When the lanthanum cobalt telluride La$_5$Co$_2$Te (space group I4/mcm, #140) is calculated with r²SCAN, the Fermi-level DOS projected onto La 5d orbitals (per eV per La atom) is 0.77, the Fermi-level DOS projected onto La 4f orbitals (per eV per La atom) is 0.093, the Fermi-level DOS projected onto Co 3d orbitals (per eV per Co atom) is 0.56, the Fermi-level DOS projected onto Te 5s orbitals (per eV per Te atom) is 0.019 and the Fermi-level DOS projected onto Te 5p orbitals (per eV per Te atom) is 0.11.